With PBEsol, we obtain for rhombohedral zinc copper hafnium oxide ZnCuHf2O6 (R3) a cell volume V (hexagonal axes) of 339.2 Å³ and a number of formula units Z of 3.
Calculations on CuInSnSe4 (I-4) with r²SCAN+rVV10 yield a cell volume V (14 atoms) of 365.5 Å³ and a volume per atom of 26.11 Å³.
Calculations on hexagonal BaGeP (P-6m2) with MS2 yield a conventional cell volume (Z = 1) of 80.71 Å³.
With PBE, we obtain for hexagonal vanadium nitride VN (P6_3/mmc) a cell volume of 34.82 Å³ and a number of formula units Z of 2.
With PET-MAD-S 1.6 (machine-learned potential), we obtain for trigonal lanthanum yttrium copper silicide LaYCu2Si2 (P-3m1) a unit cell volume (6 atoms) of 120.5 Å³.
Calculations on monoclinic YSb3F12 (Cm) with r²SCAN+D3 yield a unit cell volume (Z = 2) of 486.1 Å³.
Calculations on rhombohedral iron indium fluoride FeInF6 (R-3) with r²SCAN+U yield a unit cell volume (hexagonal axes, 24 atoms) of 326.4 Å³.
With PBE+D4, we obtain for trigonal Se a unit cell volume of 73.03 Å³ and a number of atoms in the cell of 3.